DFT results

According to r²SCAN, Na2ZrO3 (C2/c) has a unit cell volume of 288.5 Å³, a number of formula units Z of 4 and a volume per atom of 12.02 Å³. At the r2SCAN+rVV10 level, LaTiSb2 (P4/nmm) shows a unit cell volume of 212.6 Å³, a number of atoms in the cell of 8 and a volume per atom of 26.57 Å³. According to LAK, Tl6SeI4 (P4/mnc) has a volume of the conventional unit cell of 932.6 Å³, a number of atoms in the cell of 22 and a volume per atom of 42.39 Å³. According to DFT-LDA, Hf5In (No. 123) has a conventional cell volume (Z = 1) of 123.7 Å³. According to r²SCAN, thorium monoselenide (No. 225) has a unit cell volume (Z = 4) of 209.9 Å³. According to GGA-PBEsol, BaSrCrNbO6 (No. 216) (remark: not the ground state) has a volume of the conventional unit cell (Z = 4) of 496.2 Å³. According to r²SCAN, Ti3MoN5 (C2/m) has a volume of the conventional unit cell of 1470 Å³ and a number of formula units Z of 16. According to GGA-PBE, PrCoP4 (No. 55) has a conventional cell volume (Z = 4) of 456.0 Å³. At the r²SCAN level, Rh5Ga2Al (No. 55) shows a unit cell volume (16 atoms) of 217.9 Å³. At the r²SCAN level, K3Ba(C2)(CN)3 (Amm2) shows a unit cell volume of 549.4 Å³ and a number of atoms in the cell of 24. At the r²SCAN level, Mg2RhCoSb2 (No. 72) shows a conventional cell volume of 454.1 Å³ and a number of formula units Z of 4. At the vdW-DF3-opt2 level, YScTi2V2Ir4 (No. 21) shows a volume of the unit cell (20 atoms) of 360.7 Å³ and a volume per atom of 18.04 Å³. At the SevenNet-l3i5 (machine-learned potential) level, CdPt3 (Pm-3m) shows a volume of the unit cell (4 atoms) of 66.33 Å³ and a volume per atom of 16.58 Å³. At the r2SCAN+rVV10 level, Mg2SeS (No. 166) shows a cell volume V (hexagonal axes) of 225.4 Å³ and a number of formula units Z of 3. According to r²SCAN, In2Cr3O8 (C2/m) has a volume of the unit cell (Z = 2) of 288.9 Å³. According to rigid-ion Morse (force field), SnGeSiO6 (P2) has a unit cell volume (Z = 1) of 161.9 Å³.